Calculated properties

Task: estimate the DFT-PBEsol result for Ba2FeNbO6 (P4/mmm, no. 123) (remark: other calculations of this phase find no net moment).
Answer: M_tot 4.20 μB per formula unit